Crystal; System; Method; Remark; Energy change on moving the impurity from bulk silicon to the interface [eV]; Bulk-to-interface segregation energy ΔE_seg (NiSi bulk reference) [eV]; Transfer energy from bulk Si to bulk NiSi [eV]; Schottky barrier height change for electrons relative to the clean interface [eV]
Sn substituting for Si at the NiSi(010)/Si(001) interface; 1.69×10¹⁴ per cm²; HSE06 hybrid DFT; "an idealized interface; the same calculation in r2SCAN failed its lab check"; -0.45; -0.81; 0.37; -0.05